DFT results

| Crystal | Symmetry | Method | Volume per atom [Å³ per atom] |
|---|---|---|---|
| N4 Ta2 Y1 | Cmcm | r²SCAN | 12 |